Task: estimate the DFT (r2SCAN) result for TaPt5 in C2/m, #12.
Answer: ΔE_hull 8 meV/atom, cohesive energy 6.63 eV per atom, electronic density of states at the Fermi level N(EF) 0.53 per eV per atom, band value of the electronic specific heat coefficient 7.56 mJ/(mol K²), ρ_calc 20.62 g/cc and formation enthalpy with spin-orbit coupling -0.546 eV per atom

Task: estimate the r²SCAN+rVV10 result for a-HfAlOxNy (Hf:Al = 51:49, O:N = 86:14) (remark: a learned potential made the glass).
Answer: vibrational entropy at 300 K 2.03 k_B per atom and vibrational zero-point energy 78.3 meV/atom

Q: What does a learned potential, harmonic, at constant volume, without any electrons' part, on a structure that the potential relaxed and DFT didn't give for CaBe8N6 in C2/m, #12?
A: The lattice specific heat Cv at 298 K (harmonic phonons, ML potential) is 204 J/(mol K).

Q: What does DFT (r2SCAN) give for Pd12AgBi3 in P4/mmm, #123?
A: The ΔE_hull is 2 meV/atom, the cohesive energy is 3.89 eV per atom, the electronic density of states at the Fermi level N(EF) is 0.31 per eV per atom, the band value of the electronic specific heat coefficient is 11.7 mJ/(mol K²), the ρ_calc is 12.44 g/cc and the formation enthalpy with spin-orbit coupling is -0.159 eV per atom.

Q: What does DFT (r2SCAN) give for Sc2MgIn5 in Amm2?
A: The ΔE_hull is 79 meV/atom, the cohesive energy is 3.07 eV per atom, the electronic density of states at the Fermi level N(EF) is 0.44 per eV per atom, the band value of the electronic specific heat coefficient is 8.24 mJ/(mol K²) and the ρ_calc is 6.36 g/cc.

Q: What does PBEsol+DMFT give for NbRe2S4Se2 in P3m1, #156?
A: The Sommerfeld coefficient γ is 15.309 mJ/(mol K²).

Task: estimate the DFT (r2SCAN) result for Fe in Fm-3m, #225 (remark: doubtful).
Answer: isotropically averaged linear thermal expansion coefficient (TEC) at 300 K 9.223 ppm/°C, thermodynamic Grüneisen parameter γth at 300 K 2.181 and Cp(300 K) 24.33 J/(mol K)
In experiments on Fe (Im-3m), the linear thermal expansion coefficient is 11.8 10⁻⁶/K (average value). In experiments on Fe (bcc, Im-3m), the Grüneisen parameter is 1.6 (298 K, from expansion, compressibility and heat capacity). In experiments on Fe (phase not stated), the heat capacity is 25.1 J/(mol K) (average specific heat).

Task: estimate the DFT (r2SCAN) result for SrNi5P2 in Immm, #71.
Answer: ΔE_hull 44 meV/atom, cohesive energy 4.55 eV per atom, electronic density of states at the Fermi level N(EF) 0.67 per eV per atom, band value of the electronic specific heat coefficient 12.56 mJ/(mol K²) and ρ_calc 6.77 g/cc

Q: What does DFT (r2SCAN) give for MgHf2Mn in P4/mmm, #123?
A: The ΔE_hull is 144 meV/atom, the cohesive energy is 4.35 eV per atom, the electronic density of states at the Fermi level N(EF) is 0.79 per eV per atom, the band value of the electronic specific heat coefficient is 7.44 mJ/(mol K²), the ρ_calc is 9.72 g/cc and the formation enthalpy with spin-orbit coupling is 0.062 eV per atom.

Q: What does r²SCAN+rVV10 give for BiInSe3 in R3m?
A: The vib. entropy (50 K) is 39.5 J/(mol K), the vib. entropy (100 K) is 95.5 J/(mol K), the vib. entropy (200 K) is 171.0 J/(mol K), the vib. entropy (298 K) is 219.0 J/(mol K), the vib. entropy (600 K) is 304.5 J/(mol K) and the vib. entropy (1000 K) is 368.0 J/(mol K).

Q: What does PBEsol+DMFT give for Zr4Pt2NiPd in Pm?
A: The Sommerfeld coefficient γ is 14.496 mJ/(mol K²).

Q: What does PBEsol+DMFT give for NbMo2Ru3 in P-6m2?
A: The Sommerfeld coefficient γ is 16.548 mJ/(mol K²).

Task: estimate the DFT (r2SCAN) result for YPdAg in Cmcm.
Answer: ΔE_hull 0.0 meV/atom, cohesive energy 4.34 eV per atom, electronic density of states at the Fermi level N(EF) 0.49 per eV per atom, band value of the electronic specific heat coefficient 3.45 mJ/(mol K²) and ρ_calc 8.22 g/cc

Task: estimate the DFT (r2SCAN) result for NaNb3O8 in Ibam, #72.
Answer: vib. entropy (50 K) 12 J/(mol K), vib. entropy (100 K) 50 J/(mol K), vib. entropy (200 K) 143 J/(mol K), vib. entropy (298 K) 223 J/(mol K), vib. entropy (600 K) 401 J/(mol K) and vib. entropy (1000 K) 546 J/(mol K)

Task: estimate the r²SCAN+rVV10 result for BaCa3Pt in Pmn21, #31.
Answer: ΔE_hull 40 meV/atom, cohesive energy 3.45 eV per atom, electronic density of states at the Fermi level N(EF) 0.60 per eV per atom, band value of the electronic specific heat coefficient 7.10 mJ/(mol K²), ρ_calc 3.81 g/cc and formation enthalpy with spin-orbit coupling -0.426 eV per atom

Task: estimate the r²SCAN+rVV10 result for Tl4SnSe3 in I4/mcm, #140.
Answer: ΔE_hull 35 meV/atom, cohesive energy 3.03 eV per atom, electronic density of states at the Fermi level N(EF) 0.004 per eV per atom, band value of the electronic specific heat coefficient 0.08 mJ/(mol K²), ρ_calc 8.77 g/cc and formation enthalpy with spin-orbit coupling -0.355 eV per atom
In experiments on Tl4SnSe3 (tetragonal, P4/ncc), the density is 8.43 g/cm³ (calculated from lattice parameters, X-ray).

Task: estimate the r²SCAN+rVV10 result for Ba2In2Sb2P in P-1.
Answer: ΔE_hull 115 meV/atom, cohesive energy 3.47 eV per atom, electronic density of states at the Fermi level N(EF) 0.22 per eV per atom, band value of the electronic specific heat coefficient 3.57 mJ/(mol K²), ρ_calc 5.88 g/cc and formation enthalpy with spin-orbit coupling -0.771 eV per atom

Q: What does DFT (r2SCAN) give for ScCuAl2 in Cmcm, #63?
A: The ΔE_hull is 0.0 meV/atom, the cohesive energy is 4.26 eV per atom, the electronic density of states at the Fermi level N(EF) is 0.44 per eV per atom, the band value of the electronic specific heat coefficient is 4.16 mJ/(mol K²) and the ρ_calc is 4.15 g/cc.

Q: What does DFT (r2SCAN) give for Ti3Nb3Ge2 in R32?
A: The ΔE_hull is 95 meV/atom, the cohesive energy is 5.53 eV per atom, the electronic density of states at the Fermi level N(EF) is 1.17 per eV per atom, the band value of the electronic specific heat coefficient is 22.00 mJ/(mol K²) and the ρ_calc is 7.13 g/cc.

Q: What does DFT (r2SCAN) give for Mg3AuAl3Si2 in P-62m?
A: The ΔE_hull is 7 meV/atom, the cohesive energy is 3.44 eV per atom, the electronic density of states at the Fermi level N(EF) is 0.21 per eV per atom, the band value of the electronic specific heat coefficient is 4.41 mJ/(mol K²), the ρ_calc is 4.29 g/cc and the formation enthalpy with spin-orbit coupling is -0.269 eV per atom.

Q: What does DFT (r2SCAN) give for SrZrGeO5 in C2/c, #15?
A: The vib. entropy (50 K) is 14.4 J/(mol K), the vib. entropy (100 K) is 47.2 J/(mol K), the vib. entropy (200 K) is 113.6 J/(mol K), the vib. entropy (298 K) is 169.6 J/(mol K), the vib. entropy (600 K) is 288.8 J/(mol K) and the vib. entropy (1000 K) is 386.4 J/(mol K).

Q: What does PBEsol+DMFT give for the (001) surface of RuGeSi in P4/nmm, #129 (5.4 Å film)?
A: The Sommerfeld coefficient γ is 5.121 mJ/(mol K²).

Task: estimate the DFT (r2SCAN) result for Ba2Au3 in Cmcm, #63.
Answer: ΔE_hull 5 meV/atom, cohesive energy 3.67 eV per atom, electronic density of states at the Fermi level N(EF) 0.53 per eV per atom, band value of the electronic specific heat coefficient 6.30 mJ/(mol K²), ρ_calc 9.31 g/cc and formation enthalpy with spin-orbit coupling -0.784 eV per atom

Task: estimate the r²SCAN+rVV10 result for Cs3ScU2Se6 in C2/m, #12.
Answer: ΔE_hull 11 meV/atom, cohesive energy 4.59 eV per atom, electronic density of states at the Fermi level N(EF) 0.07 per eV per atom, band value of the electronic specific heat coefficient 2.0 mJ/(mol K²), ρ_calc 5.98 g/cc and formation enthalpy with spin-orbit coupling -1.678 eV per atom